| Crystal | Symmetry | Functional | Result |
|---|---|---|---|
| ScTi4Se8 | C2 | r2SCAN | avg. Bader charge (Sc) 1.78 e; avg. Bader charge (Ti) 1.64 e; avg. Bader charge (Se) -1.04 e |
| ScHf3Ir12 | P4/mmm | r2SCAN | avg. Bader charge (Sc) 1.64 e; avg. Bader charge (Hf) 1.90 e; avg. Bader charge (Ir) -0.61 e |
| La2FeN3 (lanthanum iron nitride) | No. 15 | r2SCAN | avg. Bader charge (La) 1.83 e; avg. Bader charge (Fe) 1.23 e; avg. Bader charge (N) -1.63 e |
| Y-Mn-In compound Y6Mn2In | No. 71 | r2SCAN | avg. Bader charge (Y) 1.05 e; avg. Bader charge (Mn) -1.96 e; avg. Bader charge (In) -2.39 e |
| VKRbSeS2 | No. 12 | r2SCAN+rVV10 | avg. Bader charge (Rb) 0.82 e; avg. Bader charge (K) 0.83 e; avg. Bader charge (V) 1.46 e; avg. Bader charge (Se) -1.04 e; avg. Bader charge (S) -1.04 e |
| Mn-Co-Zn compound MnCoZn | No. 107 | r2SCAN | avg. Bader charge (Mn) 0.45 e; avg. Bader charge (Co) -0.35 e; avg. Bader charge (Zn) -0.10 e |
| Sr6InGe2 (strontium indium germanide) | No. 71 | r2SCAN | avg. Bader charge (Sr) 1.17 e; avg. Bader charge (In) -2.30 e; avg. Bader charge (Ge) -2.03 e |
| SrRuGa3 | C2/m | r2SCAN | avg. Bader charge (Sr) 1.33 e; avg. Bader charge (Ru) -0.94 e; avg. Bader charge (Ga) -0.13 e |
| V-Mn compound V13Mn2 | No. 2 | r2SCAN | avg. Bader charge (V) 0.16 e; avg. Bader charge (Mn) -1.06 e |
| CaCu5-type Fe5Gd | - | r2SCAN | avg. Bader charge (Gd) 1.46 e; avg. Bader charge (Fe) -0.29 e |
| BaRh4Si4 (barium rhodium silicide) | No. 87 | r2SCAN | avg. Bader charge (Ba) 1.32 e; avg. Bader charge (Rh) -1.22 e; avg. Bader charge (Si) 0.89 e |
| stannite CZGeSe | - | r2SCAN | avg. Bader charge (Cu) 0.42 e; avg. Bader charge (Zn) 0.82 e; avg. Bader charge (Ge) 0.97 e; avg. Bader charge (Se) -0.66 e |
| NaEu3S4O16 | No. 6 | r2SCAN | avg. Bader charge (Na) 0.93 e; avg. Bader charge (Eu) 1.94 e; avg. Bader charge (S) 4.08 e; avg. Bader charge (O) -1.44 e |
| Ti-Mo-Pt compound Ti2MoPt | No. 225 | r2SCAN | avg. Bader charge (Ti) 1.39 e; avg. Bader charge (Mo) -0.60 e; avg. Bader charge (Pt) -2.18 e |
| Ba6Ag16N (barium silver nitride) | No. 229 | r2SCAN | avg. Bader charge (Ba) 1.24 e; avg. Bader charge (Ag) -0.35 e; avg. Bader charge (N) -1.83 e |
| SrMnCl6 | C2/c | r2SCAN+U+rVV10 | avg. Bader charge (Sr) 1.65 e; avg. Bader charge (Mn) 1.65 e; avg. Bader charge (Cl) -0.55 e |
| BaAu4Si2 (barium gold silicide) | No. 65 | r2SCAN | avg. Bader charge (Ba) 1.32 e; avg. Bader charge (Au) -0.54 e; avg. Bader charge (Si) 0.41 e |
| TlBa2AcF8 | I-4m2 | r2SCAN | avg. Bader charge (Tl) 0.87 e; avg. Bader charge (Ba) 1.73 e; avg. Bader charge (Ac) 2.48 e; avg. Bader charge (F) -0.85 e |
| Mg-Rh-Zn compound MgRh6Zn5 | No. 71 | r2SCAN | avg. Bader charge (Mg) 1.60 e; avg. Bader charge (Rh) -0.62 e; avg. Bader charge (Zn) 0.43 e |
| Rb2AgNbO4 (rubidium silver niobium oxide) | No. 82 | r2SCAN | avg. Bader charge (Rb) 0.85 e; avg. Bader charge (Ag) 0.63 e; avg. Bader charge (Nb) 2.61 e; avg. Bader charge (O) -1.24 e |
| LaY3S6 | P21/m | r2SCAN | avg. Bader charge (La) 1.94 e; avg. Bader charge (Y) 2.05 e; avg. Bader charge (S) -1.35 e |
| K3TaBr8 (potassium tantalum bromide) | No. 186 | r2SCAN+rVV10 | avg. Bader charge (K) 0.86 e; avg. Bader charge (Ta) 2.32 e; avg. Bader charge (Br) -0.61 e |
| Sc-Mg-Zn compound Sc4MgZn | No. 123 | r2SCAN | avg. Bader charge (Mg) -0.73 e; avg. Bader charge (Zn) -1.63 e |
| NaYbCO3F2 | No. 62 | r2SCAN | avg. Bader charge (Na) 0.91 e; avg. Bader charge (Yb) 2.30 e; avg. Bader charge (C) 2.39 e; avg. Bader charge (O) -1.32 e; avg. Bader charge (F) -0.82 e |
| Ca3YSe4 (calcium yttrium selenide) | No. 65 | r2SCAN+rVV10 | avg. Bader charge (Ca) 1.45 e; avg. Bader charge (Y) 1.82 e; avg. Bader charge (Se) -1.54 e |
| C4H14Al2N2O10P2 | No. 14 | r2SCAN+rVV10 | avg. Bader charge (N) -1.17 e; avg. Bader charge (H) 0.29 e; avg. Bader charge (Al) 2.60 e; avg. Bader charge (C) 0.28 e; avg. Bader charge (P) 3.89 e; avg. Bader charge (O) -1.58 e |
| Sr3ZnO (strontium zinc oxide) | No. 221 | r2SCAN+rVV10 | avg. Bader charge (Sr) 1.24 e; avg. Bader charge (Zn) -2.16 e; avg. Bader charge (O) -1.57 e |
| CuPd2PtO6 (copper palladium platinum oxide) | No. 65 | r2SCAN+U | avg. Bader charge (Cu) 1.22 e; avg. Bader charge (Pd) 1.45 e; avg. Bader charge (Pt) 1.14 e; avg. Bader charge (O) -0.88 e |
| Cs3NiH5 (cesium nickel hydride) | No. 127 | r2SCAN | avg. Bader charge (Cs) 0.78 e; avg. Bader charge (Ni) 0.21 e; avg. Bader charge (H) -0.51 e |
| Ti-Pd-Cu-Ga compound Ti2PdCuGa2 | No. 187 | r2SCAN | avg. Bader charge (Ti) 1.30 e; avg. Bader charge (Pd) -1.27 e; avg. Bader charge (Cu) -0.66 e; avg. Bader charge (Ga) -0.33 e |
| C12H30Cl2N2NiO6 | No. 2 | r2SCAN+rVV10 | avg. Bader charge (N) -1.07 e; avg. Bader charge (H) 0.16 e; avg. Bader charge (Ni) 1.27 e; avg. Bader charge (C) 0.39 e; avg. Bader charge (O) -1.18 e; avg. Bader charge (Cl) -0.74 e |
| AcSCl | No. 14 | r2SCAN+rVV10 | avg. Bader charge (Ac) 2.16 e; avg. Bader charge (S) -1.36 e; avg. Bader charge (Cl) -0.80 e |